* CeTl2KBr6 (No. 14): r2SCAN+U unit cell volume 750.0 Å³, number of formula units Z 2
* PbSnSe2 (No. 123): PBEsol unit cell volume 109.2 Å³, number of formula units Z 1